DFT (PBEsol) gives YSF (space group P6̄m2, #187) a cell volume V (Z = 1) of 48.92 Å³.
PET-OMAD-S (machine-learned potential) gives KVCl₆ (space group R3̄, #148) a volume of the conventional unit cell (hexagonal axes) of 582.2 Å³, a number of formula units Z of 3 and a volume per atom of 24.26 Å³.